Crystal; Space group; Functional; Computed band gap [eV]; expt.
Rb3Ce2ScS6; C2/m; HSE06 hybrid DFT; 2.81; -
CuV2S4; F-43m; HSE06 hybrid DFT; 0.00; CuV2S4 (spinel, Fd-3m): band gap = 0 eV (a metal, no gap)
MnInGaO4; Imma; HSE06 hybrid DFT; 1.44; -
RbNaAuBi; Ama2; DFT (PBEsol); 0.66; -